Simulation summary

| Compound | Space group | Functional | Current-weighted electron mean free path at 300 K [nm] | Unsigned degree of spin polarization of the electric current [%] |
|---|---|---|---|---|
| ThFe4Al8 | I4/mmm | GGA-PBEsol | 6.5 | 0.0 |